{"compound": "orthorhombic Ba2SiO4", "space_group": "Pnma", "system": "Cl on O's site, site 4c at 0.19 0.25 0.43, in the growth that favours it most", "method": "r²SCAN with HSE06 band edges", "remark": "further charges may be stable", "formation energy with Fermi level at valence band top (charge 0) [eV]": 3.89, "formation energy with Fermi level at valence band top (charge -1) [eV]": 8.83}
{"compound": "melt-quenched amorphous Ge-Te-Se-Sb (28 at.% Te, 22 at.% Se and 19 at.% Sb, balance Ge)", "method": "r²SCAN with HSE06's shift", "remark": "a learned potential made the glass", "refractive index at 1550 nm": 4.401}
{"compound": "Sn₂OF₅", "space_group": "C2/m, #12", "system": "(111̄) surface plane, F-terminated, with SnO beneath, from the bulk band edges", "method": "r²SCAN", "surface ionization energy [eV]": 8.6}
{"compound": "VWO₄", "space_group": "C2/m, #12", "method": "r²SCAN+U", "formation energy [eV/atom]": -2.3}
{"compound": "SrSnTeO₆", "space_group": "P312, #149", "method": "r²SCAN", "electron Frohlich coupling": 2.12, "electron polaron binding [meV]": 122, "electron polaron mass [m_e]": 0.66, "hole Frohlich coupling": 6.98, "mean longitudinal polar phonon [meV]": 56}
{"compound": "TiPdGe", "space_group": "Pnma, #62", "method": "r²SCAN+SOC", "remark": "The undoped crystal's own electrons and holes change the coefficient by 10 μV/K or more up to 10²⁰ per cm³ at 300 K, up to 10²¹ at 600 K and up to 10²¹ at 900 K, and the second set's often at heavier doping and lower temperature too. Those values hang on the overlap, and on giving electrons and holes the same relaxation time. HSE06 gives these bands no gap", "undoped conductivity over relaxation time (c, 300 K) [×10¹⁸ per Ω m s]": 12, "undoped conductivity over relaxation time (c, 600 K) [×10¹⁸ per Ω m s]": 20, "undoped conductivity over relaxation time (c, 900 K) [×10¹⁸ per Ω m s]": 28}
{"compound": "CuGaMoO₅", "space_group": "C2/m, #12", "method": "r²SCAN", "density [g/cm³]": 4.73, "energy above competing phases [meV/atom]": 62, "cohesive energy [eV/atom]": 5.05}
{"compound": "YCoRh₂C", "space_group": "P4/mmm, #123", "method": "HSE", "calculated band gap [eV]": 0.0}
{"compound": "ordered In₀.₇₅Ga₀.₂₅Sb", "space_group": "P4̄3m, #215", "system": "temp. 600 K", "method": "r²SCAN+rVV10", "median free path (heat carriers) [nm]": 76, "median speed (heat carriers) [km/s]": 1.9, "median lifetime (heat carriers) [ps]": 42}
{"compound": "Mg₉N₂Te₆", "space_group": "P4̄m2, #115", "method": "r²SCAN+rVV10", "density [g/cm³]": 4.12, "cohesive energy [eV/atom]": 3.34}
{"compound": "LaAs₂P", "space_group": "Pm, #6", "method": "r²SCAN+SOC", "remark": "The undoped crystal's own electrons and holes change the coefficient by 10 μV/K or more up to 10¹⁹ per cm³ at 300 K, up to 10²⁰ at 600 K and up to 10²¹ at 900 K, and the second set's often at heavier doping and lower temperature too. Those values, of which some even have their sign reversed, hang on the overlap, and on giving electrons and holes the same relaxation time. r2SCAN can close a real gap. HSE06 gives these bands no gap", "undoped Seebeck coefficient (300 K) [μV/K]": -13, "undoped Seebeck coefficient (600 K) [μV/K]": -30, "undoped Seebeck coefficient (900 K) [μV/K]": -35}
{"compound": "CaMnAs₂", "space_group": "P4/nmm, #129", "method": "r²SCAN", "interband ε2 (0.5 eV)": 2.5, "interband ε2 (0.75 eV)": 16, "interband ε2 (1 eV)": 5.7, "interband ε2 (1.25 eV)": 5.5, "interband ε2 (1.5 eV)": 4.9, "interband ε2 (2 eV)": 8.0}